DFT-r2SCAN gives CoCu₂Al₂ [Imm2, orthorhombic] a cell volume V (10 atoms) of 123.2 Å³ and a volume per atom of 12.32 Å³.